DFT results

crystal  symmetry  case  method  remark  result
SiAsTe3  R3m  -  r2SCAN meta-GGA  -  formation energy 0.07 eV per atom
Zn<sub>3</sub>Al<sub>2</sub>O<sub>6</sub>  R3m  -  rigid-ion Morse (force field)  -  lowest zone-centre optic mode frequency (negative when imaginary) 61.43 cm⁻¹
ScMgAl2  P3m1  -  r²SCAN+rVV10  -  V/N 19.0 Å^3/atom
Rh<sub>3</sub>Zn<sub>2</sub>Sb  P-3m1  +3% uniaxial strain along [11-20], other dimensions held  DFT (PBEsol)  without LO-TO splitting  highest-frequency Γ mode without LO–TO splitting 201 cm⁻¹